DFT results

Crystal; Symmetry; System; Method; Remark; Result
CdZnTeSe; Cc; -; r2SCAN+rVV10; -; "frequency of the highest phonon mode 229 cm^-1; maximum longitudinal phonon frequency at the Gamma point 229 cm^-1; mean phonon frequency 126 cm^-1; Θ_D from the first moment of the phonon DOS 242 K; width of the largest phonon bandgap 0 cm^-1; E_ZPE 23.5 meV/atom"
tetragonal Cd1 Mg2 O4 Zn1; I-42m; Tb-for-Cd substitution, at the allowed chemical potentials that minimize its formation energy; r2SCAN with HSE06 band edges; further charges may be stable; "E_f(q = +1, E_F = E_VBM) -1.66 eV; E_f(q = 0, E_F = E_VBM) 1.26 eV"